DFT results

* intermetallic LaRh$_{2}$GaSn in P4/nmm, No. 129: r²SCAN unscreened intraband plasma energy 3.64 eV, lowest of the three principal unscreened plasma energies 2.74 eV, first (lowest) plasmon energy 13.15 eV, total solar absorptance of an opaque surface 43 %, VLT (10 nm film) 24 %, spectral width of the hyperbolic regime 0.00 eV
* BaAuInSn2 in I4mm: r²SCAN unscreened intraband plasma energy 5.23 eV, lowest of the three principal unscreened plasma energies 3.63 eV, first (lowest) plasmon energy 10.87 eV, plasmonic FOM (−Re ε/Im ε) at 633 nm 0.10, total solar absorptance of an opaque surface 38 %, VLT (10 nm film) 25 %
* intermetallic Ag$_{3}$In$_{5}$ in P6$_{3}$/mcm, No. 193: r²SCAN unscreened intraband plasma energy 6.27 eV, lowest of the three principal unscreened plasma energies 5.52 eV, first (lowest) plasmon energy 10.27 eV, plasmonic FOM (−Re ε/Im ε) at 633 nm 1.8, total solar absorptance of an opaque surface 14 %, VLT (10 nm film) 17 %
* EuNpN$_{3}$ (europium neptunium nitride) in Imma, No. 74: r²SCAN unscreened intraband plasma energy 1.42 eV, lowest of the three principal unscreened plasma energies 1.23 eV, first (lowest) plasmon energy 13.01 eV, total solar absorptance of an opaque surface 67 %, VLT (10 nm film) 41 %, spectral width of the hyperbolic regime 0.00 eV